DFT results

PtNa2Cl6 (space group P21/c, #14) was studied in r2SCAN+rVV10, where its net magnetic moment equals 0.00 μB/formula unit. CoMnFe2Sr2Si4 (space group C222, #21) was studied in DFT (PBEsol) (remark: another spin order may be lower), where its net magnetic moment equals 1.78 μB/formula unit.